First-principles data

B8 barium oxide; r²SCAN; rms displacement along one axis (O, 0 K): 7.1 pm; rms displacement along one axis (O, 300 K): 12.1 pm; rms displacement along one axis (Ba, 0 K): 3.8 pm; rms displacement along one axis (Ba, 300 K): 9.5 pm
β-SrCN2 [R-3m]; r²SCAN; rms displacement along one axis (C, 0 K): 6.1 pm; rms displacement along one axis (C, 300 K): 11.4 pm; rms displacement along one axis (N, 0 K): 6.8 pm; rms displacement along one axis (N, 300 K): 13.2 pm; rms displacement along one axis (Sr, 0 K): 4.5 pm; rms displacement along one axis (Sr, 300 K): 11.8 pm
2H delafossite copper gallium oxide; r²SCAN; rms displacement along one axis (O, 0 K): 4.9 pm; rms displacement along one axis (O, 300 K): 6.9 pm; rms displacement along one axis (Cu, 0 K): 4.7 pm; rms displacement along one axis (Cu, 300 K): 10.0 pm; rms displacement along one axis (Ga, 0 K): 3.5 pm; rms displacement along one axis (Ga, 300 K): 6.3 pm
monoclinic vanadium oxytrifluoride [P2₁/c]; r²SCAN; rms displacement along one axis (O, 0 K): 7.2 pm; rms displacement along one axis (O, 300 K): 14.9 pm; rms displacement along one axis (F, 0 K): 6.6 pm; rms displacement along one axis (F, 300 K): 13.4 pm; rms displacement along one axis (V, 0 K): 4.5 pm; rms displacement along one axis (V, 300 K): 10.9 pm